Simulation summary

| crystal | space group | functional | cell volume [Å³] | number of formula units Z |
|---|---|---|---|---|
| NaAgSe | P63/mmc | BEEF-vdW | 141.5 | 2 |